Simulation summary

When BaAlGe (space group P-6m2) is calculated with r²SCAN, the enthalpy of formation is -0.57 eV/atom.
We ran r²SCAN+rVV10 on TlTmGeCl6 (space group P312) and found that its in-plane (ab) electron effective mass is 1.9 mₑ and its m_e* along c is 1.1 mₑ.
We ran r²SCAN on CaCuSi (space group I4_1md) and found that its unsigned quadrupole coupling constant (QCC) of Cu is 37.3 MHz, its highest Cu NQR frequency is 19.0 MHz, its Si-site V_zz is 2.73 ×10²¹ V/m² and its electric field gradient asymmetry η at the silicon nucleus is 0.57.
We ran HSE06 on the B-H pair (B_Be–H_i) in wurtzite beryllium oxide (remark: B_Be–H_i(-4) may not be converged) and found that its total magnetization for charge state q = -4 is 0 Bohr magnetons.
We ran r²SCAN on Dy3Ni19B10 (space group C2/m) and found that its number of electrons in occupied 5d states per Dy atom is 2.3, its E_F-referenced center of mass of the occupied Dy 5d partial DOS is -3.55 eV, its number of electrons in occupied 3d states per Ni atom is 8.8, its E_F-referenced center of mass of the occupied Ni 3d partial DOS is -2.46 eV, its number of electrons in occupied 2p states per B atom is 2.8 and its E_F-referenced center of mass of the occupied B 2p partial DOS is -4.64 eV.
We ran HSE06 on DyTiO3Cl (space group C2/m) (remark: without LO-TO splitting) and found that its ω_max(Γ) is 779 cm⁻¹.
When MnVF4 (space group P2_1/c) is calculated with r²SCAN+U, the shortest V–F bond length is 2.09 angstrom and the shortest Mn–F bond length is 2.10 angstrom.
When In6Al7 (space group R-3m) is calculated with r²SCAN, the reflectivity (450 nm) is 93 %, the reflectivity (550 nm) is 94 %, the reflectivity (633 nm) is 93 % and the reflectivity (650 nm) is 93 %.